Simulation summary

tetragonal PdNiGe (space group P4/nmm) | SevenNet-l3i5 (machine-learned potential) | unit cell volume (Z = 2): 83.38 Å³
SiC (space group P-6m2) | GFN1-xTB (tight binding) | unit cell volume (2 atoms): 19.55 Å³